rhombohedral GaF3, gallium-site silicon by r2SCAN with HSE06 band edges (remark: further charges may be stable) -> number of unpaired electrons in the +1 charge state 0.00, number of unpaired electrons in the 0 charge state 1
Mg3V2O8 (R-3m), oxygen-site nitrogen, Wyckoff position 18h (0.15, 0.85, 0.58) by r2SCAN with HSE06 band edges -> number of unpaired electrons in the +3 charge state 0.00, number of unpaired electrons in the +2 charge state 1, number of unpaired electrons in the +1 charge state 0.00, number of unpaired electrons in the 0 charge state 1, number of unpaired electrons in the -1 charge state 0.00
Ra2SrSe3 (P-3m1), Li on Sr's site by r2SCAN+rVV10 with HSE06 band edges (remark: further charges may be stable) -> number of unpaired electrons in the +3 charge state 0.00, number of unpaired electrons in the 0 charge state 1, number of unpaired electrons in the -1 charge state 0.00
NaP (P212121), phosphorus-site germanium, on the 4a site, fractional coordinates 0.15, 0.18, 0.12 by r2SCAN with HSE06 band edges -> number of unpaired electrons in the +1 charge state 0.00, number of unpaired electrons in the 0 charge state 1, number of unpaired electrons in the -1 charge state 0.00
SbO2F (Cc), antimony-site silicon by r2SCAN with HSE06 band edges -> number of unpaired electrons in the +1 charge state 0.00, number of unpaired electrons in the 0 charge state 1, number of unpaired electrons in the -1 charge state 0.00
norsethite BaMg(CO3)2 (R-3c), magnesium-site aluminum by r2SCAN with HSE06 band edges (remark: further charges may be stable) -> number of unpaired electrons in the +1 charge state 0.00, number of unpaired electrons in the 0 charge state 1
BiAl2Se4 (P4/nnc), selenium-site iodine by r2SCAN+rVV10 with HSE06 band edges -> number of unpaired electrons in the +1 charge state 0.00, number of unpaired electrons in the 0 charge state 1, number of unpaired electrons in the -1 charge state 0.00
marcasite-type OsTe2, vacant tellurium site by r2SCAN with HSE06 band edges (remark: further charges may be stable) -> number of unpaired electrons in the 0 charge state 2, number of unpaired electrons in the -1 charge state 1